Calculated properties

Q: What does r2SCAN give for BaYMn2O5 (space group P4/mmm)?
A: The unit-cell volume (Z = 1) is 115.6 Å³.

Q: What does r2SCAN give for Mg3HgZnS5 (magnesium mercury zinc sulfide) (space group R3m)?
A: The unit-cell volume (hexagonal axes) is 679.0 Å³ and the number of atoms in the cell is 30.

Q: What does LDA give for C18H12Br4 (space group P-1)?
A: The unit-cell volume (34 atoms) is 396.0 Å³.

Q: What does r2SCAN+U+rVV10 give for Ni(NO3)2 (space group P21/c)?
A: The unit-cell volume is 184.1 Å³ and the number of formula units Z is 2.

Q: What does LDA give for ZnSn3O4 (space group P4mm)?
A: The unit-cell volume is 132.2 Å³ and the number of atoms in the cell is 8.

Q: What does rVV10 give for rock-salt TiC (space group Fm-3m)?
A: The unit-cell volume (Z = 4) is 82.70 Å³.

Task: estimate the GFN1-xTB (tight binding) result for HfTi3O8 (hafnium titanium oxide) (space group Cmmm).
Answer: unit-cell volume 232.5 Å³ and number of formula units Z 2

Q: What does r2SCAN give for YS2 (yttrium sulfide) (space group P-1)?
A: The unit-cell volume (Z = 2) is 137.9 Å³.

Q: What does PBEsol give for alpha-Sr2CrO4 (space group I4/mmm)?
A: The unit-cell volume is 177.1 Å³ and the number of atoms in the cell is 14.

Task: estimate the r2SCAN result for P1 S3 Ti3 (space group I4132).
Answer: unit-cell volume (56 atoms) 957.6 Å³

Q: What does r2SCAN give for IrCu4Al5 intermetallic (space group P4/mmm)?
A: The unit-cell volume is 130.8 Å³ and the number of atoms in the cell is 10.

Task: estimate the LAK result for IrBiTe (iridium bismuth telluride) (space group P213).
Answer: unit-cell volume 297.4 Å³, number of formula units Z 4 and volume per atom 24.79 Å³

Q: What does SevenNet-0+D3(BJ) (machine-learned potential) give for CuPt-ordered Ga2PAs?
A: The unit-cell volume (hexagonal axes) is 257.0 Å³, the number of formula units Z is 3 and the volume per atom is 21.42 Å³.

Q: What does r2SCAN+rVV10 give for Li2Ni3Sb2 (lithium nickel antimonide) (space group R3m)?
A: The unit-cell volume (hexagonal axes, 21 atoms) is 301.8 Å³ and the volume per atom is 14.37 Å³.

Task: estimate the LDA result for Hf4BC3 (space group Pm-3m).
Answer: unit-cell volume (Z = 1) 98.36 Å³

Q: What does AM05 give for Sr2Si3Ge (space group Pmm2)?
A: The unit-cell volume is 139.4 Å³ and the number of formula units Z is 1.

Q: What does r2SCAN+rVV10 give for Y3InTe2 (yttrium indium telluride) (space group Immm)?
A: The unit-cell volume (12 atoms) is 352.6 Å³.

Task: estimate the r2SCAN+SOC result for HfNbTi2N2 (hafnium niobium titanium nitride) (space group Pm).
Answer: unit-cell volume 79.92 Å³ and number of atoms in the cell 6

Q: What does r2SCAN give for BaSrCuSi (barium strontium copper silicide) (space group R3m)?
A: The unit-cell volume (hexagonal axes, 12 atoms) is 409.0 Å³.

Q: What does SevenNet-l3i5 (machine-learned potential) give for PaBr4 (space group I41/amd)?
A: The unit-cell volume (Z = 4) is 655.7 Å³.

Q: What does BEEF-vdW give for ScTa3 intermetallic (space group P63/mmc)?
A: The unit-cell volume is 158.3 Å³, the number of atoms in the cell is 8 and the volume per atom is 19.78 Å³.

Task: estimate the PBE result for Ba2ZrTiO6 (barium zirconium titanium oxide) (space group Pmm2).
Answer: unit-cell volume (10 atoms) 143.8 Å³ and volume per atom 14.38 Å³

Task: estimate the r2SCAN result for Ga6 N8 Si1 Zn1 (space group P-42m).
Answer: unit-cell volume 177.9 Å³ and number of formula units Z 1

Q: What does PBE give for chalcopyrite MgSnAs2 (space group I-42d)?
A: The unit-cell volume (16 atoms) is 457.3 Å³.

Task: estimate the r2SCAN result for Tl3PdF6 (thallium palladium fluoride) (space group I4/m).
Answer: unit-cell volume (Z = 2) 368.2 Å³

Q: What does SevenNet-l3i5 (machine-learned potential) give for Ca2NiAuN (calcium nickel gold nitride) (space group P4/mmm)?
A: The unit-cell volume is 93.93 Å³, the number of atoms in the cell is 5 and the volume per atom is 18.79 Å³.

Q: What does r2SCAN give for TaGeSi (space group P3212)?
A: The unit-cell volume (Z = 3) is 136.9 Å³.

Task: estimate the r2SCAN result for NiPt3 intermetallic (space group Pmmm).
Answer: unit-cell volume 57.40 Å³ and number of formula units Z 1

Task: estimate the r2SCAN result for CoNiSi4 (cobalt nickel silicide) (space group R-3m).
Answer: unit-cell volume (hexagonal axes) 227.7 Å³ and number of formula units Z 3

Q: What does WC give for Na2CdF6 (space group Fm-3m)?
A: The unit-cell volume is 511.1 Å³, the number of formula units Z is 4 and the volume per atom is 14.20 Å³.

Task: estimate the PET-OMat-S (machine-learned potential) result for CeLaOs4 (space group F-43m).
Answer: unit-cell volume (24 atoms) 455.8 Å³

Task: estimate the SevenNet-l3i5 (machine-learned potential) result for Ni3Cu5 intermetallic (space group P4mm).
Answer: unit-cell volume 90.29 Å³ and number of formula units Z 1